First-principles data

Crystal & Space group & Case & Theory & Result \\
\hline
silver orthovanadate (Ag3VO4) & C2/c, No. 15 & - & r2SCAN+D3 & computed direct band gap 1.46 eV \\
Y11Ta5O28 & Pm, No. 6 & - & r2SCAN shifted to the HSE06 gap & index of refraction at 589 nm along a principal axis tilted 29° from a 2.17; refractive index (589 nm, 29° from c) 2.27; refractive index for 589 nm light polarised parallel to the b-axis 2.46 \\
Sb10Se3 & R-3m, No. 166 & - & r2SCAN+rVV10 & u_rms of Sb along c at 298 K 0.140 Å; square root of the mean-square displacement (MSD) of Sb along an axis normal to c at 298 K 0.107 Å; u_rms of Se along c at 298 K 0.123 Å; square root of the mean-square displacement (MSD) of Se along an axis normal to c at 298 K 0.113 Å \\
Zr6FeAs2 & P-62m, No. 189 & - & DFT-r2SCAN & minimum Zr–Fe interatomic distance 2.59 Å; minimum Zr–As interatomic distance 2.87 Å \\
(103) Ba3PtS2 surface & Immm, No. 71 & Ba3PtS2 termination above Ba3PtS2 & r2SCAN+rVV10 & out-of-plane displacement of outer barium atoms (positive away from the slab centre) -0.06 Å; out-of-plane displacement of outer sulfur atoms (positive away from the slab centre) -0.05 Å; out-of-plane displacement of outer platinum atoms (positive away from the slab centre) -0.05 Å \\
Nb2MoCu & P4/mmm, No. 123 & - & DFT-r2SCAN & density of states within about 0.2 eV of the Fermi energy 0.803 states/eV per atom; mean Fermi speed 3.620 10⁵ m/s \\
LaIn3S6 & P21/m, No. 11 & - & DFT-r2SCAN & C46 -1.0 GPa \\
Rb2Pu2HfSe6 & C2/m & - & r2SCAN+rVV10 & E_VBM − E_VBM(opposite spin) 1.26 eV; energy of the other spin channel's band edge above the conduction band minimum 0.64 eV \\
LaTiSb2 & P4/nmm, No. 129 & Mössbauer signal from 121Sb nuclei & r2SCAN+rVV10 & site-averaged isomer shift δIS (rel. to InSb) 0.42 mm/s \\
CrV(PO4)2 & P1, No. 1 & - & r2SCAN+U & E above hull 57 meV per atom; calculated density 3.47 g/cm3 \\
Mg2Au3Zn2 & Cmmm, No. 65 & - & DFT-r2SCAN & ωp 7.55 eV; √⟨v_F²⟩ 12.2 ×10⁵ m/s; bulk resistivity × electron mean free path 11.0 ×10⁻¹⁶ Ω m²; lowest plasma frequency ωp 7.10 eV; maximum Drude plasma frequency 8.09 eV; ρ × λ (best axis) 9.58 ×10⁻¹⁶ Ω m² \\
CdSe(10-10) (P63mc)/SrSiO3(10-1) (C2/c) & - & - & r2SCAN+rVV10 & work of separation W_sep 0.52 J/m^2; shortest film–substrate distance 2.18 Å; interfacial dipole 0.44 eV \\